Simulation summary

compound  symmetry  theory  remark  result
CuLaO2  No. 12  DFT-PBEsol  doubtful: it relaxed to a cell whose proportions differ from the given one's by over 8%  c44 10.69 GPa; isotropic Poisson ratio (VRH) 0.388; longitudinal wave speed cL in a polycrystal 5.158 km s⁻¹; polycrystalline transverse sound velocity 2.211 km s⁻¹; Debye temperature derived from elastic moduli 285.3 K
Mn2CsAsS  No. 107  DFT-PBE  -  D_calc 4.74 g/cm³; energy above the lowest-energy combination of other phases -9 meV per atom; cohesion energy 3.53 eV atom⁻¹
LuTlTeSe  No. 11  DFT-HSE06  -  theoretical band gap Eg 1.70 eV
CrZnRb2F6  No. 123  DFT-PBEsol  -  D_calc 4.71 g/cm³; density of states at the Fermi energy 0.12 per eV per atom
MoCdSr2O6  No. 12  DFT-r2SCAN  -  D_calc 5.85 g/cm³; energy above the lowest-energy combination of other phases 16 meV per atom; cohesion energy 5.24 eV atom⁻¹
MgB2Se4  No. 82  r²SCAN+rVV10  -  theoretical band gap Eg 2.95 eV
FeO2  P21/c  r²SCAN+U  -  largest atomic magnetic moment 3.33 μB; magnetization 0.00 T; E(lowest non-FM order) − E(FM) -37 meV per magnetic atom
AlGa2InP4  No. 121  DFT-PBEsol  -  minimum optical phonon frequency ω_min at the Γ point (imaginary modes negative) 86.48 1/cm; direction-averaged lattice contribution to the thermal conductivity at 300 K 35.98 W/m·K; κL perpendicular to c at 300 K 36.66 W/m·K; phonon thermal conductivity along the c-axis at 300 K 34.62 W/m·K; isotopically pure lattice thermal conductivity κ_pure at 300 K, averaged over x, y and z 36.55 W/m·K